Calculated properties

We ran r2SCAN+rVV10 on BeAl$_2$TeSe$_3$ (P1) and found that its total magnetic moment per formula unit is 0.00 μB.

When SrFeON (I2$_1$2$_1$2$_1$) is calculated with r2SCAN meta-GGA, the net magnetic moment is 0.00 μB per formula unit.

When NiF3 (R-3) is calculated with PBE+U, the net magnetic moment is 1.0 μB per formula unit.

We ran DFT (PBE) on BaSrReSnO6 (P3m1) (remark: another spin order may be lower) and found that its total spin moment per formula unit is 1.0 μB.

We ran r2SCAN meta-GGA on Nb5Mo4Cr (P4/mmm) and found that its total spin moment per formula unit is 0.00 μB.

We ran r2SCAN meta-GGA on CuHCl2F (Pnma) (remark: the magnetic order is undecided) and found that its magnetic moment is 1.0 μB per formula unit.

When Pb$_2$MnMoO$_6$ (I4/m) is calculated with MS0 (remark: doubtful; another spin order may be lower), the total spin moment is 3.20 μB/formula unit.

When ZnMnCl$_4$ (P2/m) is calculated with r2SCAN+U+rVV10, the total spin moment is 0.00 μB per formula unit.